HfZr3Sb2P2 (P3m1), (11-20) surface, 5.7 Å film by DFT-r2SCAN => density of states within about 0.2 eV of the Fermi level 0.230 states/eV per atom
cubic ZrTiCo2 (Fm-3m, #225) by r²SCAN+SOC => density of states within about 0.2 eV of the Fermi level 0.590 states/eV per atom, largest spin moment on one atom 1.443 μB, largest orbital moment on one atom, in size 0.046 μB
tetragonal Hf4CoP (I422, #97) by r²SCAN+SOC => density of states within about 0.2 eV of the Fermi level 0.869 states/eV per atom
tetragonal Mg4Sc5Ni (P4/mmm, #123), uniaxial strain ε = +2% along [001] by DFT-PBEsol => density of states within about 0.2 eV of the Fermi level 1.030 states/eV per atom, energy relative to the unstrained cell 0.935 meV/atom, uniaxial stress, positive in tension 0.763 GPa
Ti2Rh (I4/mmm) by DFT-r2SCAN => density of states within about 0.2 eV of the Fermi level 0.425 states/eV per atom, mean Fermi velocity 4.401 10⁵ m/s
tetragonal Ti4Co (I4/m, #87), (100) face, t_film = 10.5 Å by HISS => density of states within about 0.2 eV of the Fermi level 0.631 states/eV per atom
cubic Ta3Ga (Pm-3n, #223) by mBEEF => density of states within about 0.2 eV of the Fermi level 1.350 states/eV per atom
ZrMn2 (I4/mmm), on the lattice of VMn2 by MS-B86bl => density of states within about 0.2 eV of the Fermi level 0.839 states/eV per atom, mean Fermi velocity 3.416 10⁵ m/s
monoclinic TiPdAu6 (C2/m, #12), uniaxially strained by +2% along [100], zero transverse strain by DFT-r2SCAN => density of states within about 0.2 eV of the Fermi level 0.570 states/eV per atom, uniaxial stress, positive in tension 3.823 GPa
orthorhombic MgZrNi2 (Amm2, #38), (010) face, t_film = 5.0 Å by DFT-r2SCAN => density of states within about 0.2 eV of the Fermi level 0.847 states/eV per atom
Cu5Ni (P4/mmm) by DFT-r2SCAN => density of states within about 0.2 eV of the Fermi level 0.429 states/eV per atom
rhombohedral Hf2Si3C2Ge3 (R3m, #160) by DFT-r2SCAN => density of states within about 0.2 eV of the Fermi level 0.445 states/eV per atom
cubic Ta3Sn (Pm-3n, #223), (110) biaxial strain, ε = +2% by DFT-r2SCAN => density of states within about 0.2 eV of the Fermi level 0.943 states/eV per atom, energy relative to the unstrained cell 7.800 meV/atom, mean in-plane stress, positive in tension 3.823 GPa
orthorhombic BaSbAs (Amm2, #38), at 3 GPa by DFT-r2SCAN (remark: doubtful) => density of states within about 0.2 eV of the Fermi level 0.267 states/eV per atom
cubic YPd2Sn (Fm-3m, #225), (110) face, t_film = 4.7 Å by mBEEF (remark: doubtful) => density of states within about 0.2 eV of the Fermi level 0.530 states/eV per atom
hexagonal LaAgSb (P-6m2, #187) by DFT-HSE06 => density of states within about 0.2 eV of the Fermi level 0.619 states/eV per atom, mean Fermi velocity 4.160 10⁵ m/s, shear modulus (Hill average) 39.66 GPa, Young's modulus (Hill average) 99.75 GPa, Poisson's ratio (Hill average) 0.258, longitudinal speed of sound in a polycrystal 4.023 km/s
orthorhombic AgCu3Al4 (Cmmm, #65) by DFT-HSE06 => density of states within about 0.2 eV of the Fermi level 0.211 states/eV per atom
tetragonal In5NAs4 (I4/mmm, #139) by LAK => density of states within about 0.2 eV of the Fermi level 0.400 states/eV per atom
LaPd2Al (Pmmn), on the lattice of SrPd2Al by N12 (remark: doubtful) => density of states within about 0.2 eV of the Fermi level 0.730 states/eV per atom
orthorhombic Ga2NSb (Pmc2_1, #26) by WC => density of states within about 0.2 eV of the Fermi level 0.201 states/eV per atom
trigonal manganese ditelluride (MnTe2) (P-3m1, #164) by rVV10 => density of states within about 0.2 eV of the Fermi level 0.572 states/eV per atom, mean Fermi velocity 4.262 10⁵ m/s, spin polarisation near the Fermi level 23.58 %, shear modulus (Hill average) 14.64 GPa, Young's modulus (Hill average) 38.64 GPa, elastic constant C11 68.67 GPa
TaRhAgCu (F-43m) by DFT-r2SCAN => density of states within about 0.2 eV of the Fermi level 0.890 states/eV per atom, mean Fermi velocity 2.873 10⁵ m/s
InGaB2P3Sb (Cm) by r²SCAN+SOC => density of states within about 0.2 eV of the Fermi level 0.100 states/eV per atom
Ta5Hg (P4/mmm), on the lattice of Zr5Hg by DFT-HSE06 => density of states within about 0.2 eV of the Fermi level 0.768 states/eV per atom